First-principles data

Calculations on Y₆SeO₁₂ (R3̄) with DFT-r2SCAN yield a highest polar LO phonon frequency of 664 cm^-1.